According to r2SCAN, a disordered solid solution of Co2Fe0.5Ta0.5Ga in Fm-3m, cubic has a mean nearest-neighbour Co–Fe distance of 2.49 angstrom and a mean nearest-neighbour Co–Ta distance of 2.53 angstrom.